Simulation summary

HSE06 with r²SCAN's spin-orbit shift run on ZrNBr/BiI3 bilayer finished: theoretical Eg(bottom layer) = 2.164 eV, theoretical Eg(top layer) = 2.579 eV